Sm2Ir2Al (Immm, No. 71) was studied in PBEsol with Hubbard-I f levels, where its theoretical gap in the Hubbard-I limit, where it is zero or a 4f level sets it equals 0.00 eV.